First-principles data

| crystal | space group | system | functional | result |
|---|---|---|---|---|
| Ga4CaBaO8 | Imm2, orthorhombic | Ga-on-Ca antisite | HSE | (-/+) charge transition level above the VBM 4.01 eV; (-/+) charge transition level below the CBM 0.91 eV |
| C12H20N2OSi | P21 | - | HSE | calculated bandgap 4.7 eV |
| Zn4RhBa | Pmma, orthorhombic | - | r²SCAN | plasma frequency ω_p 3.79 eV; square root of the mean-square Fermi velocity 4.71 ×10⁵ m/s; product of electrical resistivity ρ and carrier mean free path λ 17.8 ×10⁻¹⁶ Ω m²; smallest intraband plasma frequency 2.95 eV; highest plasma frequency ω_p in any direction 4.38 eV; ρλ product along the best axis 14.3 ×10⁻¹⁶ Ω m² |
| ZnCdS2(110) surface | Pmc21, orthorhombic | terminated by ZnCdS2 over ZnCdS2, from the bulk band edges | r²SCAN | conduction band minimum below the vacuum level 4.2 eV |
| TiO2 (100) [P42/mnm]/MgSb2O6 (100) [P42/mnm] interface | - | - | r2SCAN+rVV10 with HSE06 band edges | VBO (TiO2 relative to MgSb2O6) 0.466 eV; CBO (TiO2 relative to MgSb2O6) 0.569 eV |
| NbTlOBr4 | C2, monoclinic | - | r2SCAN+rVV10 | average volume per atom 27 Å³/atom |
| RuRbF6 | R-3m, rhombohedral | - | r²SCAN | AFM–PM transition temperature T_N 5.7 K; mean-field ordering temperature 7.8 K; Curie–Weiss temperature -7.8 K; spin-wave bandwidth 1.4 meV; maximum spin-wave velocity 0.64 km s⁻¹ |
| Cu2LuYTe4 | P2/m, monoclinic | - | r²SCAN | 50th-percentile optical transition energy 3.634 eV |
| Fe2SiO4 | Pnma | - | HSE | elastic stiffness coefficient c33 266 GPa; elastic stiffness coefficient c44 43.6 GPa; elastic stiffness coefficient c66 18.1 GPa |
| Ge5Si11 | P1, triclinic | - | r²SCAN | refractive index n for polarisation along θ = 76° from z, φ = 127° from x 3.548; refractive index n for polarisation along θ = 70° from z, φ = 32° from x 3.549; refractive index n for polarisation along θ = 25° from z, φ = −109° from x 3.555 |
| Sn4Ag4CaBa3 | C2, monoclinic | - | rev-vdW-DF2 | D(E) averaged from about 0.4 eV below to about 0.4 eV above E_F 0.367 states/eV per atom |
| PuCe2Sr3N6 | C2/m, monoclinic | - | r2SCAN shifted to the HSE06 gap | calculated excess of the optical onset over the energy gap 0.03 eV; photon energy at which the direct absorption coefficient reaches 10 μm⁻¹ 1.87 eV; direct-transition absorption coefficient α(589 nm) 14 per μm; ideal PCE at 0.5 μm absorber thickness (direct transitions only) 31.0 % |